First-principles data

In2SSe2 (space group Imm2) / DFT (r2SCAN) (remark: without LO-TO splitting) / highest zone-center phonon frequency: 345 cm⁻¹
CsTl2InCl6 (space group R3) / hybrid DFT (HSE06) (remark: without LO-TO splitting) / highest zone-center phonon frequency: 263 cm⁻¹
CuNiSb (space group F-43m) / DFT (PBEsol) (remark: without LO-TO splitting) / highest zone-center phonon frequency: 245 cm⁻¹
RaSe (space group Fm-3m), on the lattice of RaTe / DFT (r2SCAN) (remark: without LO-TO splitting) / highest zone-center phonon frequency: 54 cm⁻¹
Ca2SnTe3 (space group Immm) / PET-OMAD-S (machine-learned potential) (remark: without LO-TO splitting) / highest zone-center phonon frequency: 181 cm⁻¹
SrMg4Ge3 (space group P4/mmm) / DFT (PBEsol) (remark: without LO-TO splitting) / highest zone-center phonon frequency: 290 cm⁻¹
Sr2HfS4 (space group Pbam) / r2SCAN+rVV10 (remark: without LO-TO splitting) / highest zone-center phonon frequency: 340 cm⁻¹
La3P2Se (space group Immm) / DFT (r2SCAN) (remark: without LO-TO splitting) / highest zone-center phonon frequency: 257 cm⁻¹
Si(CN2)2 (space group Pn-3m) / DFT (r2SCAN) (remark: has imaginary modes; without LO-TO splitting) / highest zone-center phonon frequency: 2460 cm⁻¹
Li2GeSiS4 (space group Fmm2) / DFT (LDA) (remark: without LO-TO splitting) / highest zone-center phonon frequency: 526 cm⁻¹